Computed values

[r2SCAN] ZnGeP₂ (space group I4̄): unit cell volume = 2231 Å³, number of atoms in the cell = 112
[r2SCAN] A15 Cr₃Ga (space group Pm3̄n): cell volume V (Z = 2) = 114.7 Å³
[PET-MAD-S 1.6 (machine-learned potential)] LiScN2Cl2 (space group P21/c): conventional cell volume = 244.6 Å³, number of atoms in the cell = 12, volume per atom = 20.38 Å³
[r²SCAN+rVV10] KNpH₂Br₈ (space group P1̄): unit cell volume (12 atoms) = 377.6 Å³, volume per atom = 31.47 Å³
[PET-OMat-S (machine-learned potential)] MnFeCo₆Si₈ (space group R3): unit cell volume (hexagonal axes) = 526.4 Å³, number of formula units Z = 3
[r2SCAN] TaRu3B (space group Pm-3m): conventional cell volume = 66.05 Å³, number of formula units Z = 1
[r²SCAN+rVV10] Na₃LiBr₄ (space group Cmmm): volume of the conventional unit cell = 389.1 Å³, number of formula units Z = 2
[SevenNet-l3i5 (machine-learned potential)] PtCu4 (space group I4/mmm) (remark: doubtful: it relaxed to a cell whose proportions differ from the given one's by over 8%): volume of the unit cell = 126.9 Å³, number of atoms in the cell = 10